First-principles data

Compound  Space group  Method  Remark  Result
GaRh2Ta  P4/mmm, tetragonal  DFT (PBEsol)  -  volume of the conventional unit cell (4 atoms) 57.42 Å³
InAlPSb  R3m  r2SCAN meta-GGA  -  volume of the conventional unit cell (hexagonal axes) 659.7 Å³; number of formula units Z 6
AlInPt  Pnma, orthorhombic  r2SCAN meta-GGA  -  volume of the conventional unit cell (12 atoms) 212.5 Å³
CaPd2Sn  R-3m  PET-OMat-S (machine-learned potential)  -  volume of the conventional unit cell (hexagonal axes, Z = 3) 258.4 Å³
Cd9Li  P4/mmm, tetragonal  DFT (PBEsol)  -  volume of the conventional unit cell (10 atoms) 202.0 Å³
MoNbW2  Fm-3m, cubic  r2SCAN meta-GGA  -  volume of the conventional unit cell 260.0 Å³; number of atoms in the cell 16
tungstenite (tungsten disulphide)  P63/mmc, hexagonal  r2SCAN+D3(BJ)  -  volume of the conventional unit cell 107.8 Å³; number of atoms in the cell 6
MoNiTi2  Fm-3m, cubic  r2SCAN meta-GGA  -  volume of the conventional unit cell 230.9 Å³; number of atoms in the cell 16
Fe5Ni4Pt3  Pm, monoclinic  MACE-MPA-0 (machine-learned potential)  -  volume of the conventional unit cell 153.4 Å³; number of formula units Z 1; volume per atom 12.78 Å³
O6Sc3Y  Ia-3, cubic  HSE06 hybrid DFT  -  volume of the conventional unit cell 1006 Å³; number of formula units Z 8
RhCuH2  P4/mmm  r2SCAN meta-GGA  -  volume of the conventional unit cell 30.28 Å³; number of formula units Z 1; volume per atom 7.570 Å³
Al6CoGa2  P-62m, hexagonal  MACE-MPA-0 (machine-learned potential)  -  volume of the conventional unit cell (9 atoms) 141.7 Å³; volume per atom 15.74 Å³
Mn2SeTe  P3m1  DFT (PBE)  not the ground state  volume of the conventional unit cell 116.5 Å³; number of formula units Z 1
AgLuMg2  F-43m, cubic  SevenNet-l3i5 (machine-learned potential)  -  volume of the conventional unit cell 348.2 Å³; number of atoms in the cell 16; volume per atom 21.76 Å³
SSe3Sn2  P-1, triclinic  HSE06+D3  -  volume of the conventional unit cell 316.7 Å³; number of formula units Z 2; volume per atom 26.40 Å³
GeHfO8Si2  Immm, orthorhombic  DFT (PBEsol)  -  volume of the conventional unit cell (24 atoms) 226.6 Å³
NdO2Tl  Fd-3m, cubic  r2SCAN+rVV10  -  volume of the conventional unit cell (Z = 16) 1149 Å³
In2Ni  I4/mcm, tetragonal  r2SCAN meta-GGA  -  volume of the conventional unit cell 223.6 Å³; number of formula units Z 4
Fe7Ni  R-3m, rhombohedral  DFT (PBEsol)  -  volume of the conventional unit cell (hexagonal axes) 263.8 Å³; number of formula units Z 3
Er5CoSb2  Pnma  r2SCAN+rVV10  -  volume of the conventional unit cell (32 atoms) 800.0 Å³
Ba4O8SnW  P4/mmm, tetragonal  r2SCAN meta-GGA  -  volume of the conventional unit cell (14 atoms) 223.7 Å³
CGaScTi2  P4/mmm, tetragonal  r2SCAN meta-GGA  -  volume of the conventional unit cell (5 atoms) 76.70 Å³
LuAlO3  Pnma  r2SCAN+rVV10  -  volume of the conventional unit cell 196.8 Å³; number of formula units Z 4
BiSb3Se6  Pmn21, orthorhombic  r2SCAN+rVV10  -  volume of the conventional unit cell 557.6 Å³; number of formula units Z 2